Calculated properties

formula, space group, method, remark, result
Y6As2PSe3, C2/m, r2SCAN meta-GGA, "metallic, and in good metals electrons carry most of the heat", bulk over shear modulus 1.53; longitudinal sound speed 5.30 km/s; transverse sound speed 3.14 km/s; mean sound speed 3.47 km/s; Debye temperature 358 K; minimum lattice thermal conductivity 0.77 W/(m K)
Fe2Pd8As, C2/m, r2SCAN meta-GGA, -, resistivity times mean free path along worst axis 19.5 ×10⁻¹⁶ Ω m²; spin polarisation of current 47 %
Mg2NbPd9, P4/mmm, r2SCAN meta-GGA, -, bulk modulus 159 GPa
γ-Ti3O5, "C2/c, monoclinic", r²SCAN+U, has imaginary modes, most imaginary phonon frequency -108 cm-1